Computed values

r²SCAN+U gives MnMgBi2O6 in R3, No. 146 (300 K) a frequency at 50% cumulative lattice thermal conductivity of 45 cm^-1 and a frequency at 90% cumulative lattice thermal conductivity of 160 cm^-1.
r²SCAN+rVV10 predicts that BiHg4Sr4K8Sb3As4 in Pm, No. 6 has a net magnetic moment μ of 0.00 μB per atom.
MACE-MPA-0+D3(BJ) (machine-learned potential) gives Ca2HgO2Br2 in C2/m (remark: without LO-TO splitting) a highest phonon wavenumber at q = 0 (without LO–TO splitting) of 574 cm^-1.
r2SCAN gives Hf3Gd4O12 in P-1, No. 2 (300 K) a cubic anharmonic force as a percentage of the harmonic force at classical thermal displacements of 14, a four-phonon scattering as a percentage of all scattering of heat-carrying phonons of 4 and a coherences' conductivity κC as a percentage of total lattice thermal conductivity of 7.
r²SCAN+rVV10 gives ordered Sc2Te2.5S0.5 in C2/m, No. 12 an enthalpy of formation of -1.46 eV/atom.
SCAN predicts that Co2Ag2In3Sb3 in P3m1, No. 156 (remark: doubtful: it includes the strain energy of another functional's geometry) has an enthalpy of formation of 0.02 eV/atom.
r2SCAN predicts that ZnSiPSb in Cc (+1.5% biaxial strain in the (001) plane) (remark: without LO-TO splitting) has a highest phonon wavenumber at q = 0 (without LO–TO splitting) of 450 cm^-1.
PBEsol predicts that substitutional Sr on the Zr site in orthorhombic calcium zirconium trioxide (1-in-8 replacement) has a substitution energy E_sub of 8.17 eV.
r2SCAN gives V8Mo3 in C2/m a distance between the nearest vanadium and molybdenum atoms of 2.50 Å and a distance between nearest vanadium atoms of 2.58 Å.
r²SCAN+U gives PuPtCd2O6 in C2/m, No. 12 a Cd 4d PDOS per atom integrated over occupied states of 9.9, an occupied Cd 4d band center relative to the Fermi level of -7.72 eV, a Pt 5d PDOS per atom integrated over occupied states of 8.0, an occupied Pt 5d band center relative to the Fermi level of -2.60 eV, a Pu 6d PDOS per atom integrated over occupied states of 1.6 and an occupied Pu 6d band center relative to the Fermi level of -4.55 eV.
r²SCAN with HSE06 band edges gives the Mo3Pt/ZrO2 interface (remark: a learned potential made the glass; doubtful) a p-SBH of 3.74 eV.
r2SCAN predicts that Rh5Nb2Ta in Pbam, No. 55 has a L* value of 80, an a* value of 1, a b* of -1 and a chroma (C*ab) of 1.